DFT results

1. intermetallic Mg12AuIn3 (No. 123): DFT-r2SCAN g(EF) 0.35 per eV per atom
2. sodium manganese chloride (Na3MnCl6) (No. 14): r2SCAN+U magnetisation μ0M 0.20 T
3. potassium thallium molybdenum fluoride (KTl2MoF6) (No. 225): r2SCAN+U EFG tensor eigenvalue Vzz for K 0.00 ×10²¹ V/m², EFG tensor eigenvalue Vzz for Tl 0.00 ×10²¹ V/m², EFG tensor eigenvalue Vzz for Mo 0.00 ×10²¹ V/m², EFG tensor eigenvalue Vzz for F 5.13 ×10²¹ V/m², EFG asymmetry parameter η at the F site 0.00
4. cobalt tin oxide (CoSn2O5) (No. 63), (1 0 0) surface, terminated by CoSn2O5 over CoSn2O5: r2SCAN+U direction-averaged surface stress (tensile positive) 1.7 N/m
5. intermetallic Fe2CuAl3 (No. 123): DFT (LDA) calculated band-gap energy 0.00 eV
6. intermetallic Pt10PdAu (No. 12): DFT-r2SCAN longitudinal acoustic velocity (polycrystalline average) 3.997 km s⁻¹, vt (polycrystal) 1.622 km s⁻¹, Debye characteristic temperature from elastic data 219.6 K
7. CaRhBi (Pnma), (010) surface, 9.3 Å film: rev-vdW-DF2 (remark: doubtful: it includes the strain energy of another functional's geometry) surface energy γ 0.77 J m-2
8. intermetallic Y2MnIr4Ga3 (No. 115): DFT-r2SCAN ρλ figure of merit along the worst transport axis 32.0 ×10⁻¹⁶ Ω m²